Simulation summary

| crystal | symmetry | case | theory | result |
|---|---|---|---|---|
| CaLu2O4 | Pnma | - | r²SCAN | lattice thermal conductivity along the most conductive direction at 300 K (BTE, r2SCAN) 5.26 W/(m K); r2SCAN gain in phonon thermal conductivity at 300 K with all elements monoisotopic 0.34 % |
| GaAlN2 | P3m1 | - | r²SCAN | lattice thermal conductivity along the most conductive direction at 300 K (BTE, r2SCAN) 213.36 W/(m K) |
| Mg3HgTe4 | P-43m | - | r²SCAN | lattice thermal conductivity along the most conductive direction at 300 K (BTE, r2SCAN) 2.50 W/(m K) |
| SrZn2O3 | Immm | - | r²SCAN | lattice thermal conductivity along the most conductive direction at 300 K (BTE, r2SCAN) 4.95 W/(m K) |
| HfSeS2 | P21/m | temperature: 300 | r2SCAN+rVV10 | lattice thermal conductivity along the most conductive direction at 300 K (BTE, r2SCAN) 20.51 W/(m K); direction-averaged phonon thermal conductivity of the isotopically pure crystal at 300 K from the Boltzmann transport equation with r2SCAN 10.33 W/(m K); fractional four-phonon contribution to the inverse lifetime of heat-carrying phonons at 300 K from Boltzmann transport theory at the r2SCAN level 6.9 %; Λ at κ_cum/κ_L = 0.5 (r2SCAN phonon BTE, 300 K) 75.9 nm; κ_ph,a (300 K, r2SCAN BTE) 8.49 W/(m K); lattice thermal cond. κ_latt ∥ b (T = 300 K, r2SCAN, Boltzmann eq.) 20.51 W/(m K) |
| MgZn2O3 | Imm2 | temperature: 300 | r²SCAN | lattice thermal conductivity along the most conductive direction at 300 K (BTE, r2SCAN) 40.83 W/(m K); direction-averaged phonon thermal conductivity of the isotopically pure crystal at 300 K from the Boltzmann transport equation with r2SCAN 37.21 W/(m K); fractional four-phonon contribution to the inverse lifetime of heat-carrying phonons at 300 K from Boltzmann transport theory at the r2SCAN level 7.0 %; Λ at κ_cum/κ_L = 0.5 (r2SCAN phonon BTE, 300 K) 122.6 nm; κ_ph,a (300 K, r2SCAN BTE) 40.83 W/(m K); lattice thermal cond. κ_latt ∥ b (T = 300 K, r2SCAN, Boltzmann eq.) 29.74 W/(m K) |
| Cu2BeSiS4 | I-4 | temperature: 300 | r²SCAN | lattice thermal conductivity along the most conductive direction at 300 K (BTE, r2SCAN) 8.51 W/(m K); direction-averaged phonon thermal conductivity of the isotopically pure crystal at 300 K from the Boltzmann transport equation with r2SCAN 8.03 W/(m K); fractional four-phonon contribution to the inverse lifetime of heat-carrying phonons at 300 K from Boltzmann transport theory at the r2SCAN level 9.9 %; Λ at κ_cum/κ_L = 0.5 (r2SCAN phonon BTE, 300 K) 234.6 nm; κ_ph,a (300 K, r2SCAN BTE) 7.72 W/(m K); lattice thermal cond. κ_latt ∥ b (T = 300 K, r2SCAN, Boltzmann eq.) 7.72 W/(m K) |
| Sc3InS6 | R3 | - | r²SCAN | lattice thermal conductivity along the most conductive direction at 300 K (BTE, r2SCAN) 3.14 W/(m K) |
| YAlTeO6 | P312 | temperature: 300 | r²SCAN | lattice thermal conductivity along the most conductive direction at 300 K (BTE, r2SCAN) 14.05 W/(m K); direction-averaged phonon thermal conductivity of the isotopically pure crystal at 300 K from the Boltzmann transport equation with r2SCAN 13.14 W/(m K); fractional four-phonon contribution to the inverse lifetime of heat-carrying phonons at 300 K from Boltzmann transport theory at the r2SCAN level 2.6 %; Λ at κ_cum/κ_L = 0.5 (r2SCAN phonon BTE, 300 K) 49.1 nm; κ_ph,a (300 K, r2SCAN BTE) 14.05 W/(m K); lattice thermal cond. κ_latt ∥ b (T = 300 K, r2SCAN, Boltzmann eq.) 14.05 W/(m K) |
| Be6GeO8 | P-42m | temperature: 300 | r²SCAN | lattice thermal conductivity along the most conductive direction at 300 K (BTE, r2SCAN) 77.19 W/(m K); direction-averaged phonon thermal conductivity of the isotopically pure crystal at 300 K from the Boltzmann transport equation with r2SCAN 74.50 W/(m K); fractional four-phonon contribution to the inverse lifetime of heat-carrying phonons at 300 K from Boltzmann transport theory at the r2SCAN level 1.9 %; Λ at κ_cum/κ_L = 0.5 (r2SCAN phonon BTE, 300 K) 128.4 nm; κ_ph,a (300 K, r2SCAN BTE) 77.19 W/(m K); lattice thermal cond. κ_latt ∥ b (T = 300 K, r2SCAN, Boltzmann eq.) 77.19 W/(m K) |
| CaLa2Te4 | I-42d | - | r2SCAN+rVV10 | lattice thermal conductivity along the most conductive direction at 300 K (BTE, r2SCAN) 1.00 W/(m K) |
| Ag2CdSnSe4 | Pc | - | r²SCAN | lattice thermal conductivity along the most conductive direction at 300 K (BTE, r2SCAN) 0.60 W/(m K) |